Calculated properties

MACE-MPA-0 (machine-learned potential) run on CoGe2Pd (P21) finished: volume of the conventional unit cell = 113.5 Å³, number of formula units Z = 2, volume per atom = 14.19 Å³
DFT (LDA) run on LaFe4P12 (Im-3) finished: cell volume = 458.8 Å³, number of atoms in the cell = 34
r²SCAN+U run on Fe2W2MoO12 (Pbcn) finished: unit cell volume (68 atoms) = 1137 Å³
r²SCAN+D4 run on (SCl2F)(BF4) (Cm) finished: unit cell volume = 304.7 Å³, number of formula units Z = 2, volume per atom = 16.93 Å³
DFT (r2SCAN) run on α-MnMoO4 (C2/m) finished: unit cell volume (Z = 8) = 678.7 Å³
r²SCAN+rVV10 run on CuKPuTe3 (Cmcm) finished: conventional cell volume (Z = 4) = 753.8 Å³, volume per atom = 31.41 Å³
DFT-PBE run on Ca2O12Zr5 (P-1) finished: conventional cell volume (19 atoms) = 246.0 Å³
DFT (r2SCAN) run on calcium pernitride (Pa-3) finished: cell volume V (12 atoms) = 172.6 Å³, volume per atom = 14.38 Å³
DFT (r2SCAN) run on SrPd2Sb2 (P4/nmm) finished: unit cell volume (Z = 2) = 234.6 Å³
PET-OMAD-S (machine-learned potential) run on Pb3Si5 (Amm2) finished: cell volume (16 atoms) = 424.6 Å³
vdW-DF-cx run on Au3Ba (R-3m) finished: conventional cell volume (hexagonal axes, Z = 3) = 303.6 Å³
HISS run on Ba2PbV6O18 (C222) finished: cell volume V = 825.2 Å³, number of atoms in the cell = 54
DFT (r2SCAN) run on Li6PTl2 (Cmmm) finished: conventional cell volume = 328.7 Å³, number of formula units Z = 2
r²SCAN+U run on GaNaO8W2 (P2/c) finished: unit-cell volume (Z = 2) = 277.4 Å³
optPBE-vdW run on HTeY (P63/mmc) finished: unit cell volume = 119.9 Å³, number of formula units Z = 2
DFT-PBE run on Co2PtSi6 (Immm) finished: unit cell volume = 250.7 Å³, number of atoms in the cell = 18
hybrid DFT (HSE06) run on CHf3N3Nb (Amm2) finished: volume of the unit cell (Z = 2) = 184.6 Å³
revPBE run on aragonite calcium carbonate (Pnma) finished: unit-cell volume (20 atoms) = 244.0 Å³
DFT-PBE run on Zr3InN4 (Pm-3m) finished: unit cell volume = 100.1 Å³, number of atoms in the cell = 8
PBEsol+D3(BJ) run on selenium disulphide (R-3m) finished: unit-cell volume (hexagonal axes) = 175.9 Å³, number of atoms in the cell = 9
DFT-PBE run on SiGeC2 (P4/mmm) finished: volume of the conventional unit cell = 38.04 Å³, number of formula units Z = 1
DFT (r2SCAN) run on rock-salt BaO (Fm-3m) finished: volume of the conventional unit cell = 170.4 Å³, number of atoms in the cell = 8, volume per atom = 21.30 Å³
GFN1-xTB (tight binding) run on ordered GaP0.5As0.5 (Ima2) finished: volume of the conventional unit cell = 741.5 Å³, number of atoms in the cell = 32, volume per atom = 23.17 Å³
r²SCAN-L run on CdGaIrNi (F-43m) finished: volume of the unit cell = 236.1 Å³, number of formula units Z = 4, volume per atom = 14.76 Å³
DFT (r2SCAN) run on AgHf2Rh2 (P4/mbm) finished: unit cell volume = 178.2 Å³, number of formula units Z = 2, volume per atom = 17.82 Å³
r²SCAN+rVV10 run on C16H14FeN2O4S (P-1) finished: unit cell volume (76 atoms) = 772.2 Å³
MACE-MPA-0 (machine-learned potential) run on O6Sr2TaTl (C2/m) finished: unit cell volume (20 atoms) = 291.4 Å³
PET-OMat-S (machine-learned potential) run on BiCoInNi (Pmn21) finished: unit cell volume (Z = 2) = 146.6 Å³, volume per atom = 18.32 Å³
DFT-PBE run on B4LaMn2Os2 (P42) finished: cell volume V = 218.0 Å³, number of formula units Z = 2
DFT-PBEsol run on Cu2GaSe4Tl (I-4) finished: volume of the conventional unit cell (Z = 2) = 372.8 Å³, volume per atom = 23.30 Å³
MACE-MPA-0+D3(BJ) (machine-learned potential) run on indium(II) telluride (P-6m2) finished: unit cell volume (Z = 4) = 281.9 Å³, volume per atom = 35.24 Å³
DFT (r2SCAN) run on Ni7Si (Fm-3m) finished: cell volume = 334.7 Å³, number of atoms in the cell = 32